{"formula": "LaMgAuAg", "sg": "R3m", "xc": "r2SCAN", "electrical resistivity at 300 K [micro-ohm cm]": 22.3}
{"formula": "tetragonal Sc2Ni9Al", "sg": "P4/mmm, #123", "xc": "r2SCAN", "average volume per atom [Å³/atom]": 11.9}
{"formula": "tetragonal Li2ClF", "sg": "P4/nmm, #129", "xc": "r2SCAN", "average volume per atom [Å³/atom]": 12.7}
{"formula": "Rb2Pt(CN)4", "sg": "Imma", "case": "O on N's site, site 8i at 0.22 0.25 0.97", "xc": "r2SCAN with HSE06 band edges", "(+/0) thermodynamic transition level above the valence band edge [eV]": 2.46, "(+/0) thermodynamic transition level below the conduction band edge [eV]": 1.02}
{"formula": "tetragonal dirubidium pentafluoroaluminate", "sg": "P4/mmm, #123", "xc": "r2SCAN", "convex hull distance ΔE_hull [meV per atom]": 0.0, "cohesive energy [eV/atom]": 4.70, "calculated density [g cm⁻³]": 3.37}
{"formula": "tetragonal Hf2Cu2Al", "sg": "P4/mbm, #127", "xc": "r2SCAN", "calculated E_gap [eV]": 0.00}
{"formula": "trigonal LaScNi2Sn2", "sg": "P-3m1, #164", "case": "[11-20], [0001] shear strain component = +2.25%", "xc": "HSE06", "electronic DOS in a window of about ±0.2 eV centered on the Fermi energy [states/eV per atom]": 0.317, "strain energy [meV per atom]": 1.556, "shear stress component [GPa]": 1.078}
{"formula": "orthorhombic AlBS3", "sg": "Cmc21, #36", "case": "evaluated at temperature T = 600 K", "xc": "r2SCAN+rVV10", "frequency ω at which the normalized cumulative κ_L of 100 nm grains reaches 50% [1/cm]": 114, "frequency ω at which the normalized cumulative κ_L of 100 nm grains reaches 90% [1/cm]": 255}